We ran r2SCAN on MgHf4Co5 (P4/mmm) and found that its E_hull is 28 meV/atom, its cohesive energy Ec is 5.39 eV atom⁻¹, its electronic density of states at the Fermi level N(EF) is 0.30 per eV per atom, its unrenormalized Sommerfeld coefficient γ0 is 7.1 mJ/(mol K²), its theoretical density is 10.99 g cm⁻³ and its formation enthalpy with spin-orbit coupling is -0.318 eV atom⁻¹.